First-principles data

monolayer TiS3 on IrO2(110) / r2SCAN+rVV10 (remark: the sheet didn't stay whole) / rigid work of separation 1.268 J/m2 / interfacial spacing 1.994 Å / work function Φ of the contact 6.005 eV / vacuum level with the sheet relative to that without it -1.149 eV
ZrN(100)/GeS monolayer / r2SCAN+rVV10 (remark: the sheet didn't stay whole) / rigid work of separation 1.257 J/m2 / interfacial spacing 2.812 Å / work function Φ of the contact 2.233 eV / vacuum level with the sheet relative to that without it 1.409 eV
ZrN(100)/SnS monolayer / r2SCAN+rVV10 / rigid work of separation 0.991 J/m2 / interfacial spacing 2.948 Å / work function Φ of the contact 2.215 eV / vacuum level with the sheet relative to that without it 1.125 eV
Y(101̄0)/GaS monolayer / r2SCAN+rVV10 (remark: the sheet didn't stay whole) / rigid work of separation 7.910 J/m2 / interfacial spacing 0.911 Å / work function Φ of the contact 3.432 eV / vacuum level with the sheet relative to that without it 1.932 eV
Pt(111)/SnS₂ monolayer / r2SCAN+rVV10 / rigid work of separation 1.617 J/m2 / interfacial spacing 2.059 Å / work function Φ of the contact 5.861 eV / vacuum level with the sheet relative to that without it -0.665 eV
monolayer GaS on Ru(11-20) / r2SCAN+rVV10 / rigid work of separation 1.650 J/m2 / interfacial spacing 2.201 Å / work function Φ of the contact 4.453 eV / vacuum level with the sheet relative to that without it -0.018 eV
NiTe₂/α-In₂Se₃ monolayer (tetrahedral In down) / r2SCAN+rVV10 / rigid work of separation 0.252 J/m2 / interfacial spacing 3.476 Å / work function Φ of the contact 4.649 eV / vacuum level with the sheet relative to that without it 1.275 eV
monolayer TiS3 on Pt(110) / r2SCAN+rVV10 (remark: the sheet didn't stay whole) / rigid work of separation 2.127 J/m2 / interfacial spacing 2.071 Å / work function Φ of the contact 5.295 eV / vacuum level with the sheet relative to that without it -0.320 eV
TiN(110)/Bi₂Se₃ monolayer / r2SCAN+rVV10 (remark: the sheet didn't stay whole) / rigid work of separation 2.67 J/m2 / interfacial spacing 2.26 Å / work function Φ of the contact 3.08 eV / vacuum level with the sheet relative to that without it 1.86 eV
Ca₂N/PtSe₂ monolayer / r2SCAN+rVV10 (remark: the sheet didn't stay whole) / rigid work of separation 2.080 J/m2 / interfacial spacing 2.442 Å / work function Φ of the contact 3.592 eV / vacuum level with the sheet relative to that without it 1.149 eV
Sb(0001)/GeSe monolayer / r2SCAN+rVV10 / rigid work of separation 0.344 J/m2 / interfacial spacing 3.246 Å / work function Φ of the contact 4.250 eV / vacuum level with the sheet relative to that without it 0.084 eV
monolayer SnO on Ni(111) / r2SCAN+rVV10 / rigid work of separation 1.79 J/m2 / interfacial spacing 2.21 Å / work function Φ of the contact 5.02 eV / vacuum level with the sheet relative to that without it -1.13 eV